brownmillerite Ca2Co2O5 in Pbcm | r2SCAN+U | theoretical whole band gap of the insulating spin: 2.45 eV